Task: estimate the GGA-PBEsol result for Rh₂CdIn (P4/mmm, #123).
Answer: lowest zone-center optical phonon frequency (negative if imaginary) 135.1 1/cm

Task: estimate the GGA-PBEsol result for ScPt₂In (I4̄m2, #119).
Answer: lowest zone-center optical phonon frequency (negative if imaginary) 83.82 1/cm, basal-plane resistivity due to electron-phonon scattering at 300 K 12.05 μΩ·cm, 300 K lattice-scattering resistivity along c 19.74 μΩ·cm, electron-phonon coupling strength λ 0.242 and mean free path l_e of conduction electrons at 300 K 11.37 nm

Task: estimate the GGA-PBEsol result for hexagonal gallium(III) sulfide (ε_biax = +2% in the (0001) plane, all other strains zero).
Answer: lowest zone-center optical phonon frequency (negative if imaginary) 42.48 1/cm, mean electronic dielectric constant ε_∞ 6.085, long-wavelength refractive index n_∞ averaged over polarisation directions 2.467 and optical birefringence (extraordinary minus ordinary) 0.041
As measured, unstrained Ga2S3 (β, monoclinic, Cc) has a size of the birefringence of 0.0239 (single crystal). As measured, unstrained Ga2S3 (γ, F-43m) has an electronic permittivity of 5.8 (298 K, infrared reflectivity).

Task: estimate the GGA-PBEsol result for SrPtO₃ (Imma, #74) ((100) plane strained biaxially by +1%).
Answer: lowest zone-center optical phonon frequency (negative if imaginary) 79.01 1/cm

Q: What does rVV10 give for H3SBr (R3m)?
A: The lowest zone-center optical phonon frequency (negative if imaginary) is 120.7 1/cm.

Task: estimate the PET-OMat-S (machine-learned potential) result for Cu2ZnHfS4 (I-4).
Answer: lowest zone-center optical phonon frequency (negative if imaginary) 64.04 1/cm

Q: What does MACE-MPA-0 (machine-learned potential) give for PbHg4S5 (Imm2)?
A: The lowest zone-center optical phonon frequency (negative if imaginary) is 18.34 1/cm.

Q: What does HSE give for Ba₂MnTeO₆ (Fm3̄m, #225) (ε_biax = +1.5% in the (001) plane, all other strains zero) (remark: not the ground state)?
A: The lowest zone-center optical phonon frequency (negative if imaginary) is 87.02 1/cm.

Q: What does GGA-PBEsol give for Ca₄Si₂Se₇S (Pm, #6) ((100) plane strained biaxially by +1.6%)?
A: The lowest zone-center optical phonon frequency (negative if imaginary) is 19.65 1/cm, the mean electronic dielectric constant ε_∞ is 6.185 and the long-wavelength refractive index n_∞ averaged over polarisation directions is 2.487.

Task: estimate the GGA-PBEsol result for BaCo2Sb2 (I4/mmm).
Answer: lowest zone-center optical phonon frequency (negative if imaginary) 58.21 1/cm

Q: What does HSE give for Cs₂Li₃At₅ (C2/m, #12) ((100) plane strained biaxially by +3.6%)?
A: The lowest zone-center optical phonon frequency (negative if imaginary) is -67.30 1/cm.

Task: estimate the rVV10 result for carbon disulfide (P4₂/mnm, #136) (under 0.5 GPa pressure).
Answer: lowest zone-center optical phonon frequency (negative if imaginary) 63.36 1/cm

Q: What does rev-vdW-DF2 give for LiScNiSi (F-43m)?
A: The lowest zone-center optical phonon frequency (negative if imaginary) is 210.3 1/cm.

Q: What does MACE-MPA-0 (machine-learned potential) give for SrCdSbH (P3m1)?
A: The lowest zone-center optical phonon frequency (negative if imaginary) is 92.76 1/cm.

Task: estimate the GGA-PBEsol result for MgScCu₂Ga₂ (P3̄m1, #164).
Answer: lowest zone-center optical phonon frequency (negative if imaginary) 83.10 1/cm

Q: What does PET-MAD-S 1.6 (machine-learned potential) give for Nb₃Mo₂Pd (P4/mmm, #123)?
A: The lowest zone-center optical phonon frequency (negative if imaginary) is 82.00 1/cm.

Q: What does HSE give for BaAg₂GeSSe₃ (P1, #1) (uniaxial strain ε = -1% along [100])?
A: The lowest zone-center optical phonon frequency (negative if imaginary) is 28.47 1/cm.

Q: What does r²SCAN give for molybdenum(III) oxide (R3̄c, #167) (+1.5% axial strain along [112̄0] at fixed cross-section)?
A: The lowest zone-center optical phonon frequency (negative if imaginary) is 232.7 1/cm.

Task: estimate the LDA result for CrGe₂ (I4/mmm, #139).
Answer: lowest zone-center optical phonon frequency (negative if imaginary) 190.6 1/cm

Q: What does GGA-PBEsol give for CrMo3Ru2 (R-3m) (+1.2% biaxial strain in the (11-20) plane)?
A: The lowest zone-center optical phonon frequency (negative if imaginary) is 73.78 1/cm.

Q: What does GGA-PBEsol give for Ir₇Zn (Fm3̄m, #225)?
A: The lowest zone-center optical phonon frequency (negative if imaginary) is 94.30 1/cm, the electron-phonon coupling strength λ is 0.487 and the mean free path l_e of conduction electrons at 300 K is 5.970 nm.

Q: What does GGA-PBEsol give for BaPdZn₂ (R3̄m, #166) ((0001) plane strained biaxially by +2.4%)?
A: The lowest zone-center optical phonon frequency (negative if imaginary) is 50.18 1/cm.

Q: What does r²SCAN give for Ag₂CdSnSTe₃ (Cm, #8) (-3% axial strain along [010] at fixed cross-section)?
A: The lowest zone-center optical phonon frequency (negative if imaginary) is 24.49 1/cm.

Task: estimate the HSE result for YMoGa (P4/nmm, #129).
Answer: lowest zone-center optical phonon frequency (negative if imaginary) 105.8 1/cm